- tetragonal ordered In<sub>0.75</sub>Ga<sub>0.25</sub>Sn (P4/mmm, no. 123): r2SCAN hull distance 138 meV/atom, cohesive energy per atom 2.75 eV/atom, DOS at E<sub>F</sub> 0.46 per eV per atom, bare Sommerfeld coefficient 2.18 mJ/(mol K²), density ρ 7.16 g/cc, formation energy E<sub>f</sub> calculated with spin–orbit coupling (SOC) 0.141 eV/atom